DFT results

## UOIBr [#7]
hybrid DFT (HSE06) results
computed E_gap: 1.8 eV

## K₂Zr(NH₂)₆ [#167]
DFT (r2SCAN) results
wavenumber of the highest-lying longitudinal polar phonon: 3519 1/cm

## RaCo₂F₆ [#162]
r2SCAN+U results
minimum Co–F interatomic distance: 2.05 Å
minimum Ra–F interatomic distance: 2.68 Å

## TiSn2O6 [P42/mnm]
hybrid DFT (HSE06) results
κL along a at 300 K (HSE06, BTE): 17.16 W/(m K)
phononic thermal conductivity κph parallel to the crystallographic b axis at 300 K from the BTE at the HSE06 level: 17.16 W/(m K)
lattice part of the thermal conductivity parallel to c at 300 K (Boltzmann transport theory, HSE06 hybrid DFT): 20.95 W/(m K)
phonon mean-free-path at a normalised accumulated thermal conductivity of 0.5 at 300 K (Peierls–Boltzmann equation, HSE06): 60.1 nm
isotopically pure mean κL at 300 K (HSE06, BTE): 18.87 W/(m K)
relative contribution of four-phonon processes to the scattering of heat-carrying modes at 300 K, from the Boltzmann transport equation with HSE06: 3.6 %